Simulation summary

## GdCu2Si2 (space group I4/mmm)
DFT (r2SCAN) results
intraband plasma frequency: 4.77 eV
rms electron group velocity at E_F: 7.67 ×10⁵ m/s
ρλ: 17.1 ×10⁻¹⁶ Ω m²
minimum plasma frequency: 4.73 eV
highest plasma frequency ω_p in any direction: 4.79 eV
ρλ along the most favorable axis: 15.8 ×10⁻¹⁶ Ω m²

## SrPt2SnSb (space group P21/m)
DFT (r2SCAN) results
intraband plasma frequency: 3.99 eV
rms electron group velocity at E_F: 5.86 ×10⁵ m/s
ρλ: 20.0 ×10⁻¹⁶ Ω m²
minimum plasma frequency: 2.39 eV
highest plasma frequency ω_p in any direction: 4.78 eV
ρλ along the most favorable axis: 14.1 ×10⁻¹⁶ Ω m²